Simulation summary

Task: estimate the r²SCAN+rVV10 result for triclinic C10H12CdN4O4 (space group P-1).
Answer: isochoric heat capacity CV at T = 50 K 78 J/(mol K), isochoric heat capacity CV at T = 100 K 152 J/(mol K), isochoric heat capacity CV at T = 200 K 236 J/(mol K), isochoric heat capacity CV at T = 298 K 307 J/(mol K), isochoric heat capacity CV at T = 600 K 490 J/(mol K) and isochoric heat capacity CV at T = 1000 K 611 J/(mol K)

Task: estimate the r²SCAN result for monoclinic La8CoRh2 (space group C2/m).
Answer: energy above the convex hull 50 meV/atom, cohesive energy 4.59 eV per atom, density of states at the Fermi level 0.92 per eV per atom, unrenormalized Sommerfeld coefficient γ0 23.8 mJ/(mol K²) and theoretical density 6.59 g/cm3

Q: What does PBEsol+DMFT give for hexagonal ZrTiGe (space group P-62m)?
A: The coefficient of the T-linear term in the electronic heat capacity is 4.788 mJ/(mol K²).

Q: What does r²SCAN give for cubic Nb6CrGa (space group Pm-3)?
A: The energy above the convex hull is 30 meV/atom, the cohesive energy is 5.72 eV per atom, the density of states at the Fermi level is 0.62 per eV per atom, the unrenormalized Sommerfeld coefficient γ0 is 11.68 mJ/(mol K²) and the theoretical density is 8.22 g/cm3.

Q: What does r²SCAN give for hexagonal YPt6B2 (space group P6/mmm)?
A: The energy above the convex hull is 0.0 meV/atom, the cohesive energy is 6.37 eV per atom, the density of states at the Fermi level is 0.31 per eV per atom, the unrenormalized Sommerfeld coefficient γ0 is 6.66 mJ/(mol K²), the theoretical density is 14.45 g/cm3 and the formation energy per atom including spin-orbit coupling is -0.718 eV per atom.

Q: What does r²SCAN+U give for Mn3WO6 (space group R3)?
A: The isochoric heat capacity CV at T = 50 K is 33 J/(mol K), the isochoric heat capacity CV at T = 100 K is 88 J/(mol K), the isochoric heat capacity CV at T = 200 K is 161 J/(mol K), the isochoric heat capacity CV at T = 298 K is 198 J/(mol K), the isochoric heat capacity CV at T = 600 K is 234 J/(mol K) and the isochoric heat capacity CV at T = 1000 K is 243 J/(mol K).

Q: What does r²SCAN give for Cu50Hf50 amorphous alloy (at.%) (remark: a learned potential made the glass)?
A: The S_vib(300 K) is 4.77 k_B per atom and the zero-point energy is 24.6 meV/atom.

Q: What does PBEsol give for Cd2HgS2Te (space group P3m1)?
A: The lowest optical-branch frequency at the BZ center (negative for an imaginary mode) is 20.20 cm⁻¹, the mean linear thermal expansivity at 300 K is 3.831 ×10⁻⁶ K⁻¹, the heat-capacity-weighted average of the mode Grüneisen parameters at 300 K is 0.422, the Cp (300 K) is 142.62 J/(mol K) and the S(298.15 K) is 257.28 J/(mol K).

Task: estimate the PBEsol+DMFT result for trigonal RhPt2Ga2 (space group P-3m1).
Answer: coefficient of the T-linear term in the electronic heat capacity 2.435 mJ/(mol K²)

Q: What does r²SCAN give for monoclinic Ba2Ni2Sb2N (space group C2/m)?
A: The energy above the convex hull is 9 meV/atom, the cohesive energy is 4.03 eV per atom, the density of states at the Fermi level is 0.54 per eV per atom, the unrenormalized Sommerfeld coefficient γ0 is 8.89 mJ/(mol K²), the theoretical density is 6.39 g/cm3 and the formation energy per atom including spin-orbit coupling is -0.705 eV per atom.

Task: estimate the PBEsol+DMFT result for TaRu (space group P4/mmm) (+1% biaxial strain in the (100) plane).
Answer: coefficient of the T-linear term in the electronic heat capacity 5.146 mJ/(mol K²)

Q: What does r²SCAN give for cubic AlCr2S4 (space group Fd-3m)?
A: The energy above the convex hull is 28 meV/atom, the cohesive energy is 4.27 eV per atom, the density of states at the Fermi level is 0.42 per eV per atom, the unrenormalized Sommerfeld coefficient γ0 is 6.93 mJ/(mol K²) and the theoretical density is 3.40 g/cm3.